Calculated properties

Calculations on As1 Ga3 In1 P3 (R3m) with HSE06 yield a unit-cell volume (hexagonal axes) of 535.8 Å³ and a number of atoms in the cell of 24.